{"compound": "HfCrRh14", "space_group": "P4/mmm, #123", "method": "r2SCAN meta-GGA", "convex hull distance ΔE_hull [meV atom⁻¹]": 31, "cohesive energy [eV atom⁻¹]": 5.58, "total DOS at the Fermi energy [per eV per atom]": 1.06, "bare Sommerfeld coefficient [mJ/(mol K²)]": 40.2, "crystal density [g/cc]": 12.34, "SOC-corrected formation energy [eV atom⁻¹]": -0.203}
{"compound": "BaSc4Al5", "space_group": "P4/mmm, #123", "method": "r2SCAN meta-GGA", "convex hull distance ΔE_hull [meV atom⁻¹]": 82, "cohesive energy [eV atom⁻¹]": 3.98, "total DOS at the Fermi energy [per eV per atom]": 0.54, "bare Sommerfeld coefficient [mJ/(mol K²)]": 12.8, "crystal density [g/cc]": 3.46}
{"compound": "Sr3Mg2Al4", "space_group": "C2/m, #12", "method": "r2SCAN meta-GGA", "convex hull distance ΔE_hull [meV atom⁻¹]": 72, "cohesive energy [eV atom⁻¹]": 2.74, "total DOS at the Fermi energy [per eV per atom]": 0.47, "bare Sommerfeld coefficient [mJ/(mol K²)]": 9.90, "crystal density [g/cc]": 2.68}
{"compound": "Sr3PtIn", "space_group": "C2/m", "method": "r2SCAN meta-GGA", "convex hull distance ΔE_hull [meV atom⁻¹]": 94, "cohesive energy [eV atom⁻¹]": 3.28, "total DOS at the Fermi energy [per eV per atom]": 0.52, "bare Sommerfeld coefficient [mJ/(mol K²)]": 6.10, "crystal density [g/cc]": 5.37, "SOC-corrected formation energy [eV atom⁻¹]": -0.560}
{"compound": "La2Pd4BiSb3", "space_group": "P-4m2, #115", "method": "r2SCAN meta-GGA", "convex hull distance ΔE_hull [meV atom⁻¹]": 15, "cohesive energy [eV atom⁻¹]": 4.32, "total DOS at the Fermi energy [per eV per atom]": 0.44, "bare Sommerfeld coefficient [mJ/(mol K²)]": 10.3, "crystal density [g/cc]": 9.05, "SOC-corrected formation energy [eV atom⁻¹]": -0.888}
{"compound": "YRuSi2", "space_group": "P21/m", "method": "r2SCAN meta-GGA", "convex hull distance ΔE_hull [meV atom⁻¹]": 0.0, "cohesive energy [eV atom⁻¹]": 5.84, "total DOS at the Fermi energy [per eV per atom]": 0.37, "bare Sommerfeld coefficient [mJ/(mol K²)]": 3.52, "crystal density [g/cc]": 5.79}
{"compound": "YMgRh4In2", "space_group": "P4/mmm, #123", "method": "r2SCAN meta-GGA", "convex hull distance ΔE_hull [meV atom⁻¹]": 0.0, "cohesive energy [eV atom⁻¹]": 4.76, "total DOS at the Fermi energy [per eV per atom]": 0.23, "bare Sommerfeld coefficient [mJ/(mol K²)]": 4.24, "crystal density [g/cc]": 9.34}
{"compound": "Fe4CuZn5", "space_group": "P4/mmm, #123", "method": "r2SCAN meta-GGA", "convex hull distance ΔE_hull [meV atom⁻¹]": 22, "cohesive energy [eV atom⁻¹]": 3.02, "total DOS at the Fermi energy [per eV per atom]": 0.40, "bare Sommerfeld coefficient [mJ/(mol K²)]": 9.5, "crystal density [g/cc]": 8.15}
{"compound": "CaAu4In", "space_group": "Cmmm", "method": "r2SCAN meta-GGA", "convex hull distance ΔE_hull [meV atom⁻¹]": 68, "cohesive energy [eV atom⁻¹]": 3.48, "total DOS at the Fermi energy [per eV per atom]": 0.31, "bare Sommerfeld coefficient [mJ/(mol K²)]": 4.44, "crystal density [g/cc]": 13.12, "SOC-corrected formation energy [eV atom⁻¹]": -0.444}
{"compound": "Y2Mg", "space_group": "Cmcm", "method": "r2SCAN meta-GGA", "convex hull distance ΔE_hull [meV atom⁻¹]": 8, "cohesive energy [eV atom⁻¹]": 3.38, "total DOS at the Fermi energy [per eV per atom]": 1.00, "bare Sommerfeld coefficient [mJ/(mol K²)]": 7.08, "crystal density [g/cc]": 3.80}
{"compound": "Ag8Zn2Sn", "space_group": "C2/m, #12", "method": "r2SCAN meta-GGA", "convex hull distance ΔE_hull [meV atom⁻¹]": 85, "cohesive energy [eV atom⁻¹]": 2.59, "total DOS at the Fermi energy [per eV per atom]": 0.24, "bare Sommerfeld coefficient [mJ/(mol K²)]": 6.3, "crystal density [g/cc]": 9.30, "SOC-corrected formation energy [eV atom⁻¹]": 0.065}
{"compound": "YZr4S8", "space_group": "R-3m, #166", "method": "r2SCAN meta-GGA", "convex hull distance ΔE_hull [meV atom⁻¹]": 7, "cohesive energy [eV atom⁻¹]": 5.84, "total DOS at the Fermi energy [per eV per atom]": 0.32, "bare Sommerfeld coefficient [mJ/(mol K²)]": 9.9, "crystal density [g/cc]": 4.00}
{"compound": "Hf2ZrCo2Pd2As4", "space_group": "Pm, #6", "method": "r2SCAN meta-GGA", "convex hull distance ΔE_hull [meV atom⁻¹]": 44, "cohesive energy [eV atom⁻¹]": 5.09, "total DOS at the Fermi energy [per eV per atom]": 0.33, "bare Sommerfeld coefficient [mJ/(mol K²)]": 8.6, "crystal density [g/cc]": 9.66, "SOC-corrected formation energy [eV atom⁻¹]": -0.768}
{"compound": "CaCu6Ga4", "space_group": "P-6m2, #187", "method": "r2SCAN meta-GGA", "convex hull distance ΔE_hull [meV atom⁻¹]": 61, "cohesive energy [eV atom⁻¹]": 3.53, "total DOS at the Fermi energy [per eV per atom]": 0.34, "bare Sommerfeld coefficient [mJ/(mol K²)]": 8.8, "crystal density [g/cc]": 7.10}
{"compound": "Tm5Pt3", "space_group": "P63/mcm, #193", "method": "r2SCAN meta-GGA", "remark": "4f levels left out", "convex hull distance ΔE_hull [meV atom⁻¹]": 32, "total DOS at the Fermi energy [per eV per atom]": 0.80, "bare Sommerfeld coefficient [mJ/(mol K²)]": 15.04, "crystal density [g/cc]": 13.24, "SOC-corrected formation energy [eV atom⁻¹]": -1.151}
{"compound": "Sc3HfCo8", "space_group": "R3m, #160", "method": "r2SCAN meta-GGA", "convex hull distance ΔE_hull [meV atom⁻¹]": 9, "cohesive energy [eV atom⁻¹]": 4.96, "total DOS at the Fermi energy [per eV per atom]": 0.96, "bare Sommerfeld coefficient [mJ/(mol K²)]": 27.2, "crystal density [g/cc]": 7.98, "SOC-corrected formation energy [eV atom⁻¹]": -0.274}